Compound, Space group, System, Theory, Result
hexagonal MnIr₅Sn₆, P-62m, close pair, PBEsol+DMFT, largest local d moment surviving at long times in the paramagnet 3.537 Bohr magnetons; largest instantaneous d-electron local moment 3.674 Bohr magnetons
monoclinic Ti₂Pt₂S₃Se₅, Pm, -, PBEsol+DMFT, largest local d moment surviving at long times in the paramagnet 0.075 Bohr magnetons; largest instantaneous d-electron local moment 1.456 Bohr magnetons; mass enhancement factor 1.079
trigonal Ba₃ScFe₂O₉, P-3m1, -, PBEsol+DMFT, largest local d moment surviving at long times in the paramagnet 3.414 Bohr magnetons; largest instantaneous d-electron local moment 3.620 Bohr magnetons
monoclinic MnFe₃B₄, C2/c, -, PBEsol+DMFT, largest local d moment surviving at long times in the paramagnet 1.468 Bohr magnetons; largest instantaneous d-electron local moment 2.319 Bohr magnetons
cubic ZrFe₂Ga, Fm-3m, -, PBEsol+DMFT, largest local d moment surviving at long times in the paramagnet 0.789 Bohr magnetons; largest instantaneous d-electron local moment 1.916 Bohr magnetons; mass enhancement factor 1.874
Pt3PdNi4, P4mm, "(110) surface, 3.8 Å film", PBEsol+DMFT, largest local d moment surviving at long times in the paramagnet 0.771 Bohr magnetons; largest instantaneous d-electron local moment 1.079 Bohr magnetons
tetragonal MgV₂O₄, I4₁/amd, "ruthenium dopant on a vanadium site (Ru_V), 1 in 8", PBEsol+DMFT, largest local d moment surviving at long times in the paramagnet 1.874 Bohr magnetons; largest instantaneous d-electron local moment 2.123 Bohr magnetons
Co4Ag5Cu3, P3m1, "Fe substituting for Co (next to 9 Co and 3 Cu), 25% Fe", PBEsol+DMFT, largest local d moment surviving at long times in the paramagnet 2.224 Bohr magnetons; largest instantaneous d-electron local moment 2.594 Bohr magnetons